According to r²SCAN, GaFe6La12 (space group Im-3) has a mean Bader basin volume V_Bader of La of 29.0 Å3, a mean Bader basin volume V_Bader of Fe of 24.1 Å3 and a mean Bader basin volume V_Bader of Ga of 40.7 Å3.

According to HSEsol, ordered Zr0.25Ti0.75N (space group I4/mmm) has a density of states N(E) averaged over approximately EF ± 0.2 eV of 0.333 states/eV per atom.